Simulation summary

MACE-MPA-0 (machine-learned potential) run on TlGaPAs in P3m1 finished: volume of the unit cell (Z = 1) = 103.1 Å³
LDA run on RbAg3F6 in Cmmm finished: volume of the unit cell (Z = 2) = 315.9 Å³, volume per atom = 15.79 Å³
PBEsol run on NiPdGeSi in Pm finished: volume of the unit cell (Z = 2) = 111.3 Å³
PBEsol run on KInGe2O6 in C2/c finished: volume of the unit cell = 537.1 Å³, number of atoms in the cell = 40, volume per atom = 13.43 Å³
r2SCAN+rVV10 run on RbNbSe2 in P21/m finished: volume of the unit cell (Z = 2) = 194.2 Å³, volume per atom = 24.28 Å³
LDA run on GeSn3O8 in Pmmm finished: volume of the unit cell = 133.0 Å³, number of formula units Z = 1, volume per atom = 11.08 Å³
r²SCAN run on Sc6NbIn5 in Cmmm finished: volume of the unit cell = 527.0 Å³, number of atoms in the cell = 24, volume per atom = 21.96 Å³
r²SCAN run on LaY2Mg5 in I4/mmm finished: volume of the unit cell = 435.2 Å³, number of formula units Z = 2
MACE-MPA-0 (machine-learned potential) run on CsAgCdO2 in C2/m finished: volume of the unit cell (20 atoms) = 443.7 Å³, volume per atom = 22.19 Å³
PBE run on Zr2InC MAX phase finished: volume of the unit cell (Z = 2) = 148.3 Å³
r2SCAN+U run on Ba2CoO4 in Cmcm finished: volume of the unit cell (28 atoms) = 545.7 Å³, volume per atom = 19.49 Å³
r²SCAN run on CaYRhGa in Amm2 finished: volume of the unit cell (8 atoms) = 186.0 Å³
OFR2 run on MgY2SnO6 in R-3 finished: volume of the unit cell (hexagonal axes) = 371.7 Å³, number of formula units Z = 3
r²SCAN run on V3W5 in P4/mmm finished: volume of the unit cell (8 atoms) = 118.4 Å³
r²SCAN run on Sc2Fe9Ga4Si2 in R-3m finished: volume of the unit cell (hexagonal axes, Z = 3) = 685.4 Å³
PBEsol run on Ta2Co3Cu in R-3m finished: volume of the unit cell (hexagonal axes) = 223.9 Å³, number of atoms in the cell = 18
PBE run on Ba2IrC2 in Pnma finished: volume of the unit cell = 464.0 Å³, number of formula units Z = 4
r²SCAN run on LaYIn2O6 in P3m1 finished: volume of the unit cell (10 atoms) = 135.9 Å³
r2SCAN+SOC run on PtIn2 in I4/mcm finished: volume of the unit cell (12 atoms) = 244.7 Å³, volume per atom = 20.39 Å³
r²SCAN run on KCa6GdF16 in P-6m2 finished: volume of the unit cell = 301.2 Å³, number of formula units Z = 1
HSE06 run on Na2ThP2 in P-3m1 finished: volume of the unit cell (5 atoms) = 122.2 Å³
r²SCAN run on MgAg2Au3 in Cmmm finished: volume of the unit cell = 208.0 Å³, number of formula units Z = 2, volume per atom = 17.33 Å³
PBE run on Sc5AlN6 in P31m finished: volume of the unit cell = 156.4 Å³, number of atoms in the cell = 12
r²SCAN run on Y3FeAg in P21/m finished: volume of the unit cell = 253.6 Å³, number of formula units Z = 2